First-principles data

Formula, Space group, Theory, Net moment [μB/formula unit]
rubidium hydroxide, "P2₁/c, no. 14", DFT-PBE, 0.00